{"compound": "CaNb2O6", "space_group": "C2/m, monoclinic", "method": "r2SCAN", "EFG tensor eigenvalue Vzz for Ca [×10²¹ V/m²]": 3.14, "EFG asymmetry parameter η at the Ca site": 0.07, "magnitude of the Ca quadrupole coupling constant [MHz]": 3.10, "highest ν_NQR(Ca) [MHz]": 0.663, "EFG tensor eigenvalue Vzz for Nb [×10²¹ V/m²]": -4.22, "EFG asymmetry parameter η at the Nb site": 0.68}
{"compound": "Al3Er3Ge2Ni", "space_group": "P-62m, hexagonal", "method": "r2SCAN", "ρλ along the worst axis [×10⁻¹⁶ Ω m²]": 31.4}
{"compound": "TaFeNiIr", "space_group": "Pmmm", "method": "r²SCAN+SOC", "Ta orbital magnetic moment (spin quantization axis along b) [μ_B]": -0.022, "Fe orbital magnetic moment (spin quantization axis along b) [μ_B]": 0.077, "Ni orbital magnetic moment (spin quantization axis along b) [μ_B]": -0.014, "Ta orbital magnetic moment (spin quantization axis along c) [μ_B]": -0.028, "Fe orbital magnetic moment (spin quantization axis along c) [μ_B]": 0.081}
{"compound": "Sr3Cu2O5", "space_group": "Immm", "system": "no spin", "method": "r2SCAN", "V/N [Å³/atom]": 13.9}
{"compound": "CaPt2Si2", "space_group": "P4/nmm", "method": "r2SCAN", "V/N [Å³/atom]": 17.4}
{"compound": "Fr2NpO4", "space_group": "I4/mmm", "method": "r²SCAN+U", "total magnetic moment per atom [Bohr magnetons per atom]": 0.00}
{"compound": "AsIn3P2", "space_group": "Cc, monoclinic", "system": "vacancy on the P sublattice, Wyck. 4a, frac. coords. 0.38 0.42 0.13", "method": "DD-RSH-CAM", "remark": "further charges may be stable", "(3+/+) level relative to the valence band maximum [eV]": 0.10, "(3+/+) level's depth below the conduction band minimum [eV]": 1.02, "(+/-) level relative to the valence band maximum [eV]": 0.89, "(+/-) level's depth below the conduction band minimum [eV]": 0.23}
{"compound": "Ca2O5Zn3", "space_group": "R-3m, rhombohedral", "method": "BLYP", "remark": "doubtful: it includes the strain energy of another functional's geometry", "heat of formation [eV atom⁻¹]": -2.15}